DFT results

According to r2SCAN meta-GGA, scandium monocarbide (ScC) in Pnma, No. 62 has an energy above hull (E_hull) of 8 meV/atom, an E_coh of 6.41 eV/atom, a DOS(EF) of 0.27 per eV per atom, a Sommerfeld constant without mass enhancement of 1.28 mJ/(mol K²) and a volumetric mass density of 3.81 g/cc. In experiments on ScC (Fm-3m), the Sommerfeld coefficient is 6 mJ/(mol K²) (low-temperature specific heat) and the density is 3.59 g/cm³. At the r2SCAN meta-GGA level, BBa₂Pd₆Zn in R3̄m, No. 166 shows an energy above hull (E_hull) of 44 meV/atom, an E_coh of 4.18 eV/atom, a DOS(EF) of 0.31 per eV per atom, a Sommerfeld constant without mass enhancement of 7.4 mJ/(mol K²) and a volumetric mass density of 8.44 g/cc. According to r2SCAN meta-GGA, Mg₂PSe in R3m, No. 160 has a molar heat capacity at constant volume at 50 K of 21.6 J/(mol K), a molar heat capacity at constant volume at 100 K of 54.8 J/(mol K), a molar heat capacity at constant volume at 200 K of 82.8 J/(mol K), a molar heat capacity at constant volume at 298 K of 91.2 J/(mol K), a molar heat capacity at constant volume at 600 K of 97.6 J/(mol K) and a molar heat capacity at constant volume at 1000 K of 98.8 J/(mol K). According to r2SCAN+U, AcMn₂O₆Tl in Imm2, No. 44 has an energy above hull (E_hull) of 55 meV/atom, a DOS(EF) of 0.18 per eV per atom, a Sommerfeld constant without mass enhancement of 4.3 mJ/(mol K²), a volumetric mass density of 8.82 g/cc and a formation energy per atom including spin-orbit coupling of -2.177 eV/atom. At the r2SCAN meta-GGA level, GaInIr in P6̄2m, No. 189 shows an energy above hull (E_hull) of 79 meV/atom, an E_coh of 4.45 eV/atom, a DOS(EF) of 0.36 per eV per atom, a Sommerfeld constant without mass enhancement of 2.55 mJ/(mol K²), a volumetric mass density of 12.11 g/cc and a formation energy per atom including spin-orbit coupling of -0.310 eV/atom. At the r2SCAN meta-GGA level, La₄N₅Ti in I4, No. 79 shows an energy above hull (E_hull) of 102 meV/atom, an E_coh of 5.95 eV/atom, a DOS(EF) of 0.22 per eV per atom, a Sommerfeld constant without mass enhancement of 5.3 mJ/(mol K²) and a volumetric mass density of 6.67 g/cc. According to r2SCAN meta-GGA, Ra in Im-3m has an energy above hull (E_hull) of 0.0 meV/atom, an E_coh of 1.46 eV/atom, a DOS(EF) of 1.02 per eV per atom, a Sommerfeld constant without mass enhancement of 2.41 mJ/(mol K²) and a volumetric mass density of 5.17 g/cc. In experiments on it, the cohesive energy is 162 kJ/mol (298 K, enthalpy of atomisation at 298.15 K) and the density is 5.5 g/cm³ (bcc, 293 K). At the r2SCAN+rVV10, quasi-harmonic to first order, at constant pressure, with the electrons' part, if any level, rhombohedral germanium(II) telluride (GeTe) shows a CP (r²SCAN, T = 300 K) of 49.2 J/(mol K). Measurements on it find a heat capacity of 51.88 J/(mol K) (298 K). According to r2SCAN meta-GGA, Pd₂SnY₂ in Immm, No. 71 has an energy above hull (E_hull) of 19 meV/atom, an E_coh of 4.88 eV/atom, a DOS(EF) of 0.35 per eV per atom, a Sommerfeld constant without mass enhancement of 4.10 mJ/(mol K²), a volumetric mass density of 7.69 g/cc and a formation energy per atom including spin-orbit coupling of -0.942 eV/atom. According to r2SCAN meta-GGA, CoFe₆Pt₅ in Immm, No. 71 has an energy above hull (E_hull) of 41 meV/atom, an E_coh of 5.37 eV/atom, a DOS(EF) of 0.72 per eV per atom, a Sommerfeld constant without mass enhancement of 20.3 mJ/(mol K²), a volumetric mass density of 13.97 g/cc and a formation energy per atom including spin-orbit coupling of -0.268 eV/atom. According to r2SCAN meta-GGA, B₄CoSc in Pbam, No. 55 has an energy above hull (E_hull) of 0.0 meV/atom, an E_coh of 6.24 eV/atom, a DOS(EF) of 0.31 per eV per atom, a Sommerfeld constant without mass enhancement of 4.38 mJ/(mol K²) and a volumetric mass density of 4.76 g/cc. According to PBEsol+DMFT, Fe in Fm-3m (at 7.5 GPa) has a coefficient of the T-linear term in the electronic heat capacity of 6.877 mJ/(mol K²). Measurements on Fe (bcc, Im-3m) at ambient pressure find a Sommerfeld coefficient of 5 mJ/(mol K²). According to r2SCAN+U, Ce₂O₆Rb₃Sr in C2/m, No. 12 has an energy above hull (E_hull) of 0.0 meV/atom, a DOS(EF) of 0.73 per eV per atom, a Sommerfeld constant without mass enhancement of 20.6 mJ/(mol K²) and a volumetric mass density of 5.30 g/cc. According to r2SCAN meta-GGA, S₅ScY₄ in I4/mmm, No. 139 has an energy above hull (E_hull) of 22 meV/atom, an E_coh of 5.74 eV/atom, a DOS(EF) of 0.48 per eV per atom, a Sommerfeld constant without mass enhancement of 11.3 mJ/(mol K²) and a volumetric mass density of 4.54 g/cc. According to PET-OMAD-S (machine-learned potential), Be₂SSe in I4̄2d, No. 122 has a lowest optical phonon frequency at Γ (imaginary shown as negative) of 153.7 cm⁻¹, a linear CTE α_avg (300 K) of 6.339 10⁻⁶/K, a thermodynamic Grüneisen parameter γth at 300 K of 0.781, a Cp (300 K) of 76.32 J/(mol K) and a standard entropy at 298.15 K of 75.00 J/(mol K). According to PBEsol+DMFT, AlB₄Mo in P6/mmm, No. 191 has a coefficient of the T-linear term in the electronic heat capacity of 5.892 mJ/(mol K²).